DFT results

compound; symmetry; method; result
Cu₂BaAs₂; No. 139; DFT (r2SCAN); "cell volume V 207.9 Å³; number of atoms in the cell 10"
InZnCu₂; No. 62; DFT (r2SCAN); volume of the conventional unit cell (Z = 4) 233.9 Å³
Ti2V4O9; P-3c1; r2SCAN+U; "cell volume V 309.0 Å³; number of atoms in the cell 30"
ZrTi2WC4; C2/m; hybrid DFT (HSE06); "volume of the conventional unit cell 170.5 Å³; number of atoms in the cell 16"
Zr₃Sr₂BaO₉; No. 164; DFT (PBE); "unit-cell volume (Z = 1) 223.6 Å³; volume per atom 14.91 Å³"
Sr3YbRhO6; R-3c; DFT (r2SCAN); "unit-cell volume (hexagonal axes, Z = 6) 927.3 Å³; volume per atom 14.05 Å³"
Ag3In(CN)6; P-31m; DFT (r2SCAN); "volume of the conventional unit cell 313.4 Å³; number of formula units Z 1"
Ni₂₀Mg₃B₆; No. 225; DFT (r2SCAN); "volume of the unit cell 1145 Å³; number of formula units Z 4; volume per atom 9.870 Å³"
Mg₃Tm; No. 221; SevenNet-l3i5 (machine-learned potential); unit-cell volume (Z = 1) 99.39 Å³
Sb₄SSeTe₄; No. 12; PET-OMat-S+D3(BJ) (machine-learned potential); unit cell volume (20 atoms) 589.7 Å³
W3MoSe3S3Te2; Pm; r2SCAN+D3(BJ); volume of the unit cell (12 atoms) 250.1 Å³
Zr₂TiSe₃Te₂S; No. 8; r2SCAN+D3(BJ); volume of the unit cell (Z = 2) 472.8 Å³